First-principles data

formula  symmetry  theory  remark  result  experiment
dufrénoysite (Pb2As2S5)  -  r2SCAN meta-GGA  -  energy above the ground-state hull 0.0 meV per atom; cohesive energy 3.30 eV atom⁻¹; ρ_calc 5.38 g/cm3; spin-orbit-corrected formation energy per atom -0.343 eV atom⁻¹  density = 5.53 g/cm³ (dufrenoysite, single crystal)
Ba2La3Ti3NbO15  P3c1  r2SCAN meta-GGA  -  energy above the ground-state hull 7 meV per atom; cohesive energy 6.79 eV atom⁻¹; ρ_calc 6.10 g/cm3  -
triclinic Ni2Mn3Ti(PO4)6  P1, No. 1  r2SCAN+U  -  energy above the ground-state hull 42 meV per atom; ρ_calc 3.53 g/cm3  -
rhombohedral CaV2O4  R3m, No. 160  r2SCAN+U  -  energy above the ground-state hull 136 meV per atom; ρ_calc 4.04 g/cm3  -
Rb3SrPu2O9  Cm  r2SCAN meta-GGA  -  energy above the ground-state hull 29 meV per atom; cohesive energy 4.92 eV atom⁻¹; ρ_calc 6.42 g/cm3; spin-orbit-corrected formation energy per atom -2.590 eV atom⁻¹  -
orthorhombic K2LiHgCl5  Cmc21, No. 36  r2SCAN+rVV10  -  energy above the ground-state hull 11 meV per atom; cohesive energy 2.98 eV atom⁻¹; ρ_calc 3.38 g/cm3; spin-orbit-corrected formation energy per atom -1.777 eV atom⁻¹  -
tetragonal Li4CaN2  I41/amd, No. 141  r2SCAN meta-GGA  -  energy above the ground-state hull 0.0 meV per atom; cohesive energy 3.15 eV atom⁻¹; ρ_calc 1.78 g/cm3  -
tetragonal Cu6TaNbTe8  P-4m2, No. 115  r2SCAN+rVV10  -  energy above the ground-state hull 0.0 meV per atom; cohesive energy 4.06 eV atom⁻¹; ρ_calc 6.77 g/cm3; spin-orbit-corrected formation energy per atom -0.306 eV atom⁻¹  -
SrPtF6  P-31c  r2SCAN meta-GGA  -  energy above the ground-state hull 36 meV per atom; cohesive energy 4.19 eV atom⁻¹; ρ_calc 5.25 g/cm3; spin-orbit-corrected formation energy per atom -2.616 eV atom⁻¹  -
orthorhombic Sm(HSeO3)(SeO3)·2H2O  P212121, No. 19  r2SCAN+rVV10  4f levels left out  energy above the ground-state hull 6 meV per atom; ρ_calc 3.88 g/cm3  -
monoclinic Cs6BrF5  C2/m, No. 12  r2SCAN+rVV10  -  energy above the ground-state hull 53 meV per atom; cohesive energy 3.60 eV atom⁻¹; ρ_calc 4.56 g/cm3  -
rhombohedral Na2LiLaBr6  R3, No. 146  r2SCAN+rVV10  -  energy above the ground-state hull 59 meV per atom; cohesive energy 3.63 eV atom⁻¹; ρ_calc 3.72 g/cm3  -